DFT results

The 189Os Mössbauer spectrum of CsFeOsO$_{6}$ (P312, #149) was studied in r²SCAN, where its isomer shift against a source of ¹⁸⁹Ir (Os) equals -2.60 mm/s.